Computed values

Calculations on Mn₂HfTe₄ in C2/m (at T = 600 K) with r2SCAN+rVV10 yield a median free path ℓ of the phonons that carry heat of 5.7 nm, a median phonon group velocity (heat-carrying modes) of 1.7 km s⁻¹ and a median τ of heat-carrying phonons of 3.5 ps.
With r2SCAN+U, we obtain for MgVO₃ in Cmcm (at T = 300 K) a median free path ℓ of the phonons that carry heat of 66 nm, a median phonon group velocity (heat-carrying modes) of 4.1 km s⁻¹ and a median τ of heat-carrying phonons of 14 ps.
Calculations on BaAl(BO₃)F₂ in P6₃/m (at T = 600 K) with DFT-r2SCAN yield a median free path ℓ of the phonons that carry heat of 5.0 nm, a median phonon group velocity (heat-carrying modes) of 2.5 km s⁻¹ and a median τ of heat-carrying phonons of 2.2 ps.
Calculations on NiTi₃V₂(PO₄)₆ in R3 (at T = 300 K) with r2SCAN+U yield a median free path ℓ of the phonons that carry heat of 59 nm, a median phonon group velocity (heat-carrying modes) of 4.1 km s⁻¹ and a median τ of heat-carrying phonons of 11 ps.
With r2SCAN+rVV10, we obtain for MnAl2Te4 in I-42m (at 300 K) a median free path ℓ of the phonons that carry heat of 61 nm, a median phonon group velocity (heat-carrying modes) of 1.7 km s⁻¹ and a median τ of heat-carrying phonons of 32 ps.
Calculations on NiHfCl₆ in P3̄1c (at T = 600 K) with r2SCAN+U+rVV10 yield a median free path ℓ of the phonons that carry heat of 11 nm, a median phonon group velocity (heat-carrying modes) of 1.9 km s⁻¹ and a median τ of heat-carrying phonons of 5.1 ps.
Calculations on Na₂SrMgBi₂ in Pmc2₁ (at T = 300 K) with r2SCAN+rVV10 yield a median free path ℓ of the phonons that carry heat of 17 nm, a median phonon group velocity (heat-carrying modes) of 1.6 km s⁻¹ and a median τ of heat-carrying phonons of 10 ps.
Calculations on Sr₂ZrO₄ in Pbam (at T = 600 K) with DFT-r2SCAN yield a median free path ℓ of the phonons that carry heat of 11 nm, a median phonon group velocity (heat-carrying modes) of 3.1 km s⁻¹ and a median τ of heat-carrying phonons of 3.3 ps.
Calculations on Mn₂O₃F in Amm2 (at T = 600 K) with r2SCAN+U yield a median free path ℓ of the phonons that carry heat of 14 nm, a median phonon group velocity (heat-carrying modes) of 4.4 km s⁻¹ and a median τ of heat-carrying phonons of 3.2 ps.
With DFT-r2SCAN, we obtain for AgCrZrS₄ in P2/m (at T = 300 K) a median free path ℓ of the phonons that carry heat of 3.0 nm, a median phonon group velocity (heat-carrying modes) of 2.4 km s⁻¹ and a median τ of heat-carrying phonons of 1.3 ps.
With DFT-r2SCAN, we obtain for ordered CuIn₀.₅Ga₀.₅S₂ in I4̄2m (at T = 600 K) a median free path ℓ of the phonons that carry heat of 64 nm, a median phonon group velocity (heat-carrying modes) of 2.5 km s⁻¹ and a median τ of heat-carrying phonons of 27 ps.
With DFT-r2SCAN, we obtain for Ba2GeO4 in Pnma (at 300 K) a median free path ℓ of the phonons that carry heat of 12 nm, a median phonon group velocity (heat-carrying modes) of 1.8 km s⁻¹ and a median τ of heat-carrying phonons of 7.0 ps.